Simulation summary

## HfZr2Cu intermetallic in P4/mmm
PET-OMat-S (machine-learned potential) results
compression modulus: 105 GPa